Crystal, Space group, Method, Result, measured
C16H15ClN2O, P-1, r2SCAN+rVV10 shifted to the HSE06 gap, refractive index in the long-wavelength limit 1.90; electronic dielectric constant 3.62; n(589 nm) 2.12; Δn (long-wavelength limit) 0.694; optical anisotropy Δn (589 nm) 1.144; direct absorption onset at α = 1 μm⁻¹ 2.51 eV, -
Sr2Ta2O7, Fd-3m, r2SCAN shifted to the HSE06 gap, refractive index in the long-wavelength limit 2.04; electronic dielectric constant 4.18; n(589 nm) 2.10; Abbe number (νd) 28; direct absorption onset at α = 1 μm⁻¹ 3.74 eV; calculated energy difference ΔE (absorption onset minus band gap) 0.66 eV, -
Na2TeCl6, R-3, r2SCAN shifted to the HSE06 gap + spin-orbit coupling, refractive index in the long-wavelength limit 2.01; electronic dielectric constant 4.02; n(589 nm) 2.12; Δn (long-wavelength limit) 0.023; optical anisotropy Δn (589 nm) 0.018; Abbe number (νd) 11, -
SrHAt, P4/nmm, r2SCAN shifted to the HSE06 gap + spin-orbit coupling, refractive index in the long-wavelength limit 2.17; electronic dielectric constant 4.71; n(589 nm) 2.29; Δn (long-wavelength limit) 0.004; optical anisotropy Δn (589 nm) 0.027; Abbe number (νd) 13, -
CaPu2Se4, I-42d, r2SCAN shifted to the HSE06 gap, refractive index in the long-wavelength limit 2.76; electronic dielectric constant 7.64; n(589 nm) 3.24; Δn (long-wavelength limit) 0.020; optical anisotropy Δn (589 nm) 0.033; direct absorption onset at α = 1 μm⁻¹ 2.26 eV, -
Co3V2O8, Cmc21, r2SCAN+U shifted to the HSE06 gap, refractive index in the long-wavelength limit 2.26; electronic dielectric constant 5.13; n(589 nm) 2.38; Δn (long-wavelength limit) 0.021; optical anisotropy Δn (589 nm) 0.019; Abbe number (νd) 14, -
YCrWO6, Pna21, r2SCAN+U shifted to the HSE06 gap, refractive index in the long-wavelength limit 2.20; electronic dielectric constant 4.85; n(589 nm) 2.27; Δn (long-wavelength limit) 0.096; optical anisotropy Δn (589 nm) 0.116; Abbe number (νd) 23, -
W2MoTe2Se4, P3m1, r2SCAN shifted to the HSE06 gap + spin-orbit coupling, refractive index in the long-wavelength limit 3.64; electronic dielectric constant 13.3; n(589 nm) 4.19; Δn (long-wavelength limit) 0.797; optical anisotropy Δn (589 nm) 1.059; direct absorption onset at α = 1 μm⁻¹ 1.29 eV, -
RbTlSnBr4, I4mm, r2SCAN+rVV10 shifted to the HSE06 gap, refractive index in the long-wavelength limit 2.26; electronic dielectric constant 5.09; n(589 nm) 2.27; Δn (long-wavelength limit) 0.223; optical anisotropy Δn (589 nm) 0.057; direct absorption onset at α = 1 μm⁻¹ 1.51 eV, -
Al3AsTe3, Cm, r2SCAN+rVV10 shifted to the HSE06 gap, refractive index in the long-wavelength limit 2.79; electronic dielectric constant 7.77; n(589 nm) 3.07; Δn (long-wavelength limit) 0.090; optical anisotropy Δn (589 nm) 0.151; direct absorption onset at α = 1 μm⁻¹ 2.32 eV, -
ordered CsI0.8Cl0.2, Immm, r2SCAN shifted to the HSE06 gap + spin-orbit coupling, refractive index in the long-wavelength limit 1.68; electronic dielectric constant 2.83; n(589 nm) 1.72; Δn (long-wavelength limit) 0.005; optical anisotropy Δn (589 nm) 0.006; Abbe number (νd) 28, -
BiCrTiO6, P4_2nm, r2SCAN+U shifted to the HSE06 gap, refractive index in the long-wavelength limit 2.40; electronic dielectric constant 5.78; n(589 nm) 2.60; Δn (long-wavelength limit) 0.218; optical anisotropy Δn (589 nm) 0.215; direct absorption onset at α = 1 μm⁻¹ 2.31 eV, -
MgTiNi2Bi2, I-42d, r2SCAN shifted to the HSE06 gap, refractive index in the long-wavelength limit 5.06; electronic dielectric constant 25.6; n(589 nm) 4.33; Δn (long-wavelength limit) 0.019; optical anisotropy Δn (589 nm) 0.205; direct absorption onset at α = 1 μm⁻¹ 0.79 eV, -
Ra3TiS5, I4/mcm, r2SCAN+rVV10 shifted to the HSE06 gap, refractive index in the long-wavelength limit 2.32; electronic dielectric constant 5.39; n(589 nm) 2.50; Δn (long-wavelength limit) 0.038; optical anisotropy Δn (589 nm) 0.070; direct absorption onset at α = 1 μm⁻¹ 2.77 eV, -
AgScP2O7, C2, r2SCAN shifted to the HSE06 gap, refractive index in the long-wavelength limit 1.73; electronic dielectric constant 3.01; n(589 nm) 1.75; Δn (long-wavelength limit) 0.022; optical anisotropy Δn (589 nm) 0.023; Abbe number (νd) 56, -
Fr3Rb2AuSb2, R-3m, r2SCAN+rVV10 shifted to the HSE06 gap, refractive index in the long-wavelength limit 2.69; electronic dielectric constant 7.24; n(589 nm) 3.83; Δn (long-wavelength limit) 0.439; optical anisotropy Δn (589 nm) 1.670; direct absorption onset at α = 1 μm⁻¹ 1.82 eV, -
NaW6CCl18, P1, r2SCAN+U+rVV10 shifted to the HSE06 gap, refractive index in the long-wavelength limit 2.35; electronic dielectric constant 5.54; n(589 nm) 2.32; Δn (long-wavelength limit) 0.122; optical anisotropy Δn (589 nm) 0.233; direct absorption onset at α = 1 μm⁻¹ 1.07 eV, -
CaTi(PO4)2, P-3m1, r2SCAN shifted to the HSE06 gap, refractive index in the long-wavelength limit 1.84; electronic dielectric constant 3.40; n(589 nm) 1.90; Δn (long-wavelength limit) 0.026; optical anisotropy Δn (589 nm) 0.023; Abbe number (νd) 21, -
C12H22Br2, C2/c, r2SCAN+rVV10 shifted to the HSE06 gap, refractive index in the long-wavelength limit 1.75; electronic dielectric constant 3.07; n(589 nm) 1.80; Δn (long-wavelength limit) 0.240; optical anisotropy Δn (589 nm) 0.312; Abbe number (νd) 19, -
Lu2Si2O7, C2/m, r2SCAN shifted to the HSE06 gap, refractive index in the long-wavelength limit 1.73; electronic dielectric constant 3.00; n(589 nm) 1.75; Δn (long-wavelength limit) 0.047; optical anisotropy Δn (589 nm) 0.050; Abbe number (νd) 68, Lu2Si2O7 (C2/m): refractive index 1.74 (Ce-doped)
C16H16N2O2, P-1, r2SCAN+rVV10 shifted to the HSE06 gap, refractive index in the long-wavelength limit 1.83; electronic dielectric constant 3.34; n(589 nm) 1.90; Δn (long-wavelength limit) 0.543; optical anisotropy Δn (589 nm) 0.665; Abbe number (νd) 13, -
GaCr3HfSe8, R3m, r2SCAN shifted to the HSE06 gap, refractive index in the long-wavelength limit 3.11; electronic dielectric constant 9.68; n(589 nm) 3.72; Δn (long-wavelength limit) 0.056; optical anisotropy Δn (589 nm) 0.264; direct absorption onset at α = 1 μm⁻¹ 1.12 eV, -
BiBSe3O9, P2_1/c, r2SCAN shifted to the HSE06 gap, refractive index in the long-wavelength limit 1.99; electronic dielectric constant 3.96; n(589 nm) 2.04; Δn (long-wavelength limit) 0.079; optical anisotropy Δn (589 nm) 0.086; Abbe number (νd) 30, -
CsHoCoSe3, Cmcm, r2SCAN+rVV10 shifted to the HSE06 gap, refractive index in the long-wavelength limit 2.32; electronic dielectric constant 5.37; n(589 nm) 2.56; Δn (long-wavelength limit) 0.259; optical anisotropy Δn (589 nm) 0.478; direct absorption onset at α = 1 μm⁻¹ 2.30 eV, -